Calculations on PtLa2P2 in #194 with r2SCAN yield a La 5d electron count per atom (filled states) of 1.9, a mean energy of the filled lanthanum 5d states measured from the Fermi level of -3.01 eV, a La 4f electron count per atom (filled states) of 0.2, a mean energy of the filled lanthanum 4f states measured from the Fermi level of -2.04 eV, a Pt 5d electron count per atom (filled states) of 8.9 and a mean energy of the filled platinum 5d states measured from the Fermi level of -3.63 eV.
Calculations on CdCuLiGeS4 in #7 with r2SCAN yield a theoretical density of 3.89 g/cm^3, an energy relative to the most stable decomposition products of 1 meV/atom and an energy of cohesion of 3.54 eV per atom.
With r2SCAN, we obtain for Cs2NaC6N9 in P63/m an ε_∞ of 2.52, a lattice contribution to the static dielectric constant of 2.56, a refractive index (RI) of 1.59, a birefringence of 0.328, a below-bandgap Fresnel reflectance of 0.052 and an electronic polarizability volume of 25.2 Å³ per formula unit.
Calculations on CoCuTeO6 in #7 with r2SCAN+U and HSE06 yield a largest longitudinal piezoelectric stress constant of 0.25 C m⁻², a longitudinal piezoelectric d constant maximised over direction of 1.6 pC/N, a max. shear d coefficient of 2.8 pC/N, a magnitude of d_h of 0.6 pC/N, an effective g_33 along the optimum direction of 13.7 mV m/N and a maximum thickness-mode electromechanical coupling coefficient k_t² of 0.1 %.
Calculations on CrTlK2Cl8 in #10 with HSE06 yield a maximum magnitude of the atomic-sphere moment μ(Cr) of 2.74 Bohr magnetons.
With HSE06 + SOC, we obtain for Si0.8125Ge0.1875/Si on Si(110) a CBM of the second layer relative to the first layer of -0.0391 eV, a VBM of the first layer relative to the second layer of 0.207 eV, a calculated energy gap of the first layer of 0.955 eV and a calculated energy gap of the second layer of 1.12 eV.
With r2SCAN with HSE06 band edges, we obtain for the La_i defect in Cu3La3Sb4 in #220 (remark: further charges may be stable) a number of unpaired electrons (q = +4) of 1.
With LDA (VWN), we obtain for HgMgTe2 in #115 ((001) biaxial strain, ε_∥ = +1%, ε_⊥ = 0) a calculated E_g^dir of 0.389 eV.